[r2SCAN] ThCr2Si2-type BaCu2S2, (001) facet, a half-occupied layer of Ba termination above S (remark: The ionisation energy lies outside the usual range, so it may be wrong): energy of the lowest unoccupied surface state below the CBM = 0.37 eV, average surface stress (f_xx + f_yy)/2 (positive in tension) = -0.4 N/m
[r²SCAN+rVV10] C14H16CuN6S2 in Cmc21, (010) surface, ending in N over 2 H: energy of the lowest unoccupied surface state below the CBM = 0.33 eV, average surface stress (f_xx + f_yy)/2 (positive in tension) = 0.2 N/m
[r²SCAN+rVV10] tetragonal GeS in P4/nmm, #129, (103) facet, S termination above Ge: energy of the lowest unoccupied surface state below the CBM = 0.22 eV, average surface stress (f_xx + f_yy)/2 (positive in tension) = 1.6 N/m
[r²SCAN+U] orthorhombic BaNiF4 in Cmc2_1, #36, (100) facet, BaNiF4 termination above BaNiF4: energy of the lowest unoccupied surface state below the CBM = 0.61 eV, average surface stress (f_xx + f_yy)/2 (positive in tension) = 0.9 N/m
[r2SCAN] monoclinic BaSnO2 in P2_1/c, #14, (001) facet, O termination above Ba2Sn2O2: energy of the lowest unoccupied surface state below the CBM = 0.44 eV, average surface stress (f_xx + f_yy)/2 (positive in tension) = 0.8 N/m
[r2SCAN] orthorhombic BiNbO4, (010) facet, a half-occupied layer of Bi termination above O: energy of the lowest unoccupied surface state below the CBM = 0.11 eV, average surface stress (f_xx + f_yy)/2 (positive in tension) = -0.4 N/m